(110)-oriented intermetallic Pd5Sn2 surface in Ibam, No. 72, 11.5 Å film; HSE06 hybrid DFT (remark: doubtful: it includes the strain energy of another functional's geometry); surface energy γ: 1.11 J/m^2
(100)-oriented CdHg4Se2Te3 surface in I-4m2, No. 119, 9.0 Å film; r2SCAN meta-GGA; surface energy γ: 0.17 J/m^2